Computed values

crystal & symmetry & method & result \\
\hline
SrIn2Se2S2 & Cccm, No. 66 & r2SCAN+rVV10 & rms displacement at 298 K (Sr, a) 0.130 Å; rms displacement at 298 K (Sr, b) 0.110 Å; rms displacement at 298 K (Sr, c) 0.114 Å; rms displacement at 298 K (In, a) 0.089 Å; rms displacement at 298 K (In, b) 0.129 Å; rms displacement at 298 K (In, c) 0.126 Å \\
BaAsF5 & P-1, No. 2 & r2SCAN & rms displacement at 298 K (Ba, a) 0.105 Å; rms displacement at 298 K (Ba, b) 0.118 Å; rms displacement at 298 K (Ba, c) 0.119 Å; rms displacement at 298 K (As, a) 0.109 Å; rms displacement at 298 K (As, b) 0.121 Å; rms displacement at 298 K (As, c) 0.117 Å \\